DFT results

- Hf4C2BiP (P-6m2): r2SCAN C11 275 GPa, C12 99.2 GPa, C13 93.5 GPa, C33 270 GPa, C44 92.5 GPa